Calculated properties

With r2SCAN+rVV10, we obtain for Tl4SIF (P21/m) an energy above the hull (EAH) of 42 meV/atom, a cohesive energy of the solid of 3.01 eV atom⁻¹, a ρ of 7.97 g/cm³ and a formation energy per atom including spin-orbit coupling of -0.807 eV atom⁻¹. Calculations on CrFrTe2 (R3m) with r2SCAN+rVV10 yield an energy above the hull (EAH) of 0.0 meV/atom, a ρ of 6.68 g/cm³ and a formation energy per atom including spin-orbit coupling of -0.759 eV atom⁻¹.